Task: estimate the r²SCAN result for the (11-2) face of CaSn(AsO4)2 [C2/m] (terminated by O over O).
Answer: filled surface states above valence top 0.36 eV and tensile surface stress averaged over directions 1.5 N/m

Task: estimate the r²SCAN+rVV10 result for Ca2Sc3Sb4 [P21/c].
Answer: log moment slope with log volume 1.09 and hydrostatic bulk modulus 60.6 GPa

Task: estimate the HSE06 result for the (B_Si–Si_N) defect complex in beta-Si3N4 [P63/m] (remark: B_Si–Si_N(0) can rearrange into a lower defect; B_Si–Si_N can rearrange into a lower defect).
Answer: binding energy (positive if they attract) (B_Si(-1) + Si_N(+1) → B_Si–Si_N(0)) 1.72 eV

Task: estimate the HSE06 result for YSc3Hf2N6 [C2/m].
Answer: calculated band gap 0.00 eV

Task: estimate the r²SCAN result for Ti2Ni9Si [P4/mmm].
Answer: formation energy -0.45 eV per atom

Q: What does HSE06 give for In2Si2O7 [P21/m] (on the lattice of Y2Si2O7)?
A: The calculated smallest direct gap is 3.859 eV.

Q: What does HSE06 with spin–orbit coupling give for Pt3Bi2Se2 [I213]?
A: The undoped Seebeck coefficient (300 K) is -7 μV/K, the undoped Seebeck coefficient (600 K) is -10 μV/K and the undoped Seebeck coefficient (900 K) is -11 μV/K.

Q: What does r²SCAN give for LaPt2Ge [Pnma]?
A: The electrons per atom (filled shells, La 5d) is 2.1, the band centre from the Fermi level (filled shells, La 5d) is -3.31 eV, the electrons per atom (filled shells, La 4f) is 0.2, the band centre from the Fermi level (filled shells, La 4f) is -2.60 eV, the electrons per atom (filled shells, Pt 5d) is 9.0 and the band centre from the Fermi level (filled shells, Pt 5d) is -3.57 eV.

Q: What does r²SCAN give for the (001) face of DyPtAu [Cmcm]?
A: The surface energy is 1.27 J/m².

Q: What does r²SCAN give for AgNiSbS3 [P212121]?
A: The bulk modulus is 32 GPa.

Task: estimate the HSE06 result for VP [I41md] (on the lattice of WP).
Answer: lowest optical phonon at the zone centre (negative if imaginary) 191.6 cm⁻¹

Q: What does r²SCAN give for PuFe2GeC [Cmcm]?
A: The nearest neighbours (Fe–C) is 1.85 Å, the nearest neighbours (Fe–Ge) is 2.43 Å and the nearest neighbours (Pu–C) is 2.60 Å.

Q: What does r²SCAN+rVV10 give for Nd3TiSb5 [P63/mcm]?
A: The states at the Fermi level per eV per atom of its element (Nd 5d) is 0.26, the states at the Fermi level per eV per atom of its element (Ti 3d) is 0.62, the states at the Fermi level per eV per atom of its element (Sb 5s) is 0.011 and the states at the Fermi level per eV per atom of its element (Sb 5p) is 0.31.

Task: estimate the r²SCAN result for Sc2Ru3Ga [R-3m].
Answer: absorption of a small sphere in water (400 to 700 nm) 13 μm²/μm³ and absorption of a small sphere in water (700 to 1350 nm) 4.0 μm²/μm³

Task: estimate the r²SCAN result for Ca2FeSi2 [C2/m].
Answer: plasma frequency 0.90 eV, rms Fermi velocity 1.69 ×10⁵ m/s, resistivity times mean free path 108 ×10⁻¹⁶ Ω m², lowest plasma frequency 0.76 eV, highest plasma frequency 1.01 eV and resistivity times mean free path along best axis 85.3 ×10⁻¹⁶ Ω m²

Task: estimate the r²SCAN result for Sc3V13C14 [R32].
Answer: density 5.29 g/cm³, energy above competing phases 60 meV/atom, cohesive energy 6.58 eV/atom and states at Fermi level 0.33 per eV per atom